formula, symmetry, theory, remark, result
tetragonal Zr2Co intermetallic, No. 140, DFT-PBEsol, -, unit cell volume 211.7 Å³; number of formula units Z 4
WMoS4, P-6m2, r2SCAN+rVV10, -, unit cell volume (6 atoms) 108.5 Å³
monoclinic lanthanum scandium lutetium sulfide (La3ScLu4S12), No. 6, PET-OMAD-S (machine-learned potential), -, unit cell volume (Z = 1) 458.1 Å³; volume per atom 22.90 Å³
CdHgBe2S4, I-42m, DFT-PBEsol, -, unit cell volume 304.8 Å³; number of atoms in the cell 16
rhombohedral Cd5 Se4 Te1, No. 160, SevenNet-0 (machine-learned potential), -, unit cell volume (hexagonal axes) 934.0 Å³; number of atoms in the cell 30
monoclinic Ca1 Cl1 In1 O2, No. 12, DFT-PBEsol, -, unit cell volume (Z = 4) 359.7 Å³
TiCoCu2, Pmmm, DFT-PBE, -, unit cell volume (4 atoms) 49.84 Å³
SeOCl2, P21/m, HSE06+D3, doubtful: two programs disagree under rev-vdW-DF2, unit cell volume (Z = 2) 217.3 Å³
rhombohedral As5 B2 Ga2 In1, No. 160, DFT-r2SCAN, -, unit cell volume (hexagonal axes) 604.7 Å³; number of atoms in the cell 30
rhombohedral C1 N4 Ti8, No. 166, DFT-r2SCAN, -, "unit cell volume (hexagonal axes, 39 atoms) 454.7 Å³"
monoclinic barium strontium copper oxide (BaSr3Cu4O8), No. 8, DFT-PBEsol, -, unit cell volume 468.1 Å³; number of atoms in the cell 32
rhombohedral radium palladium fluoride (RaPdF6), No. 148, DFT-r2SCAN, -, unit cell volume (hexagonal axes) 356.2 Å³; number of atoms in the cell 24
orthorhombic zirconium zinc nitride (Zr2ZnN), No. 63, DFT-r2SCAN, -, unit cell volume (Z = 4) 249.6 Å³; volume per atom 15.60 Å³
orthorhombic C1 Mo2 Nd1 Si1, No. 63, DFT-PBE, -, unit cell volume (Z = 4) 338.4 Å³
tetragonal Mg2Cd intermetallic, No. 139, DFT-PBEsol, -, unit cell volume 128.1 Å³; number of formula units Z 2
Zr3V3SiAs2, P-62m, DFT-r2SCAN, -, unit cell volume (9 atoms) 150.3 Å³
tetragonal Be1 Br4 Cs3 I1, No. 140, r2SCAN+rVV10, -, unit cell volume 1384 Å³; number of atoms in the cell 36
tetragonal ZrAgZn2 intermetallic, No. 123, DFT-r2SCAN, -, unit cell volume 69.61 Å³; number of formula units Z 1
trigonal As1 Cr1 Mn1 P1, No. 156, DFT-PBEsol, -, unit cell volume 54.71 Å³; number of atoms in the cell 4
RbZr5S8, C2/m, DFT-r2SCAN, -, unit cell volume 625.5 Å³; number of formula units Z 2
Cd2GeS4, I-4, DFT-r2SCAN, -, unit cell volume 335.0 Å³; number of formula units Z 2; volume per atom 23.93 Å³
Sr2IrRuFe2Si4, C222, HSEsol, doubtful, unit cell volume (Z = 2) 342.7 Å³
tetragonal yttrium rhodium silicide (YRhSi), No. 129, r2SCAN+SOC, -, unit cell volume 112.6 Å³; number of atoms in the cell 6
orthorhombic La2 O2 S3 Sn1, No. 62, r2SCAN+rVV10, -, unit cell volume (32 atoms) 654.1 Å³; volume per atom 20.44 Å³